crystal & space group & case & theory & direction-averaged lattice thermal conductivity κ_lat at room temperature from the phonon BTE with a machine learning potential and one element's atomic mass altered [W/m-K] & largest principal value of the MLIP-BTE lattice thermal conductivity tensor at room temperature after mass substitution on one element [W/m-K] & lowest directional κL at room temperature from the phonon Boltzmann transport equation using a machine-learning interatomic potential, with one element's mass modified [W/m-K] & lattice thermal conductivity anisotropy ratio κ_max/κ_min at room temperature (BTE, machine-learned potential, one element's mass changed) & directionally averaged lattice thermal conductivity of the isotopically pure crystal at room temperature from the Boltzmann transport equation using a machine-learned interatomic potential, with a modified mass for one element [W/m-K] & MLIP-BTE average phonon linewidth normalized by frequency at room temperature with mass substitution on one element [%] \\
\hline
LaPtSbO₆ & #149 & temperature: 300, mass of: Sb, mass: 180.9 & Boltzmann equation in PET-MAD, on a structure that the potential relaxed and DFT didn't, with Sb's mass set to 180.9 & 6.76 & 7.62 & 5.05 & 1.51 & 6.78 & 1.09 \\